Calculated properties

[MACE-MPA-0 (machine-learned potential)] Bi2GaInO6 (P-6m2): cell volume V = 147.3 Å³, number of formula units Z = 1
[DFT (LDA)] CuNbO3 (R-3): cell volume V (hexagonal axes, Z = 6) = 325.8 Å³
[DFT (PBEsol)] MoIr8 (I4/mmm): cell volume V = 254.5 Å³, number of atoms in the cell = 18
[DFT (r2SCAN)] HfTa2C3 (Immm): cell volume V = 138.0 Å³, number of formula units Z = 2
[DFT (r2SCAN)] BaMgSbF (P4/nmm): cell volume V (Z = 2) = 208.7 Å³
[PET-MAD-S 1.6 (machine-learned potential)] Os (osmium) (Cmcm): cell volume V (4 atoms) = 56.22 Å³
[DFT (PBEsol)] BaSrCo2Ga2Sn4 (Amm2): cell volume V = 451.6 Å³, number of atoms in the cell = 20
[RPBE+D3] GaBP2 (P-4m2): cell volume V = 63.00 Å³, number of formula units Z = 1
[rev-vdW-DF2] ZnN6 (P21/c): cell volume V = 387.0 Å³, number of formula units Z = 4, volume per atom = 13.82 Å³
[DFT (PBEsol)] Mo2RhC (P63/mmc): cell volume V (Z = 2) = 101.7 Å³
[DFT (r2SCAN)] Cu2MoO6 (Fddd): cell volume V = 1656 Å³, number of formula units Z = 16
[DFT (PBEsol)] Nb3Se4 (P63/m): cell volume V = 296.4 Å³, number of atoms in the cell = 14